{"formula": "B19 TiPd", "xc": "DFT (r2SCAN)", "mean Bader charge (Ti) [e]": 1.28, "mean Bader charge (Pd) [e]": -1.28}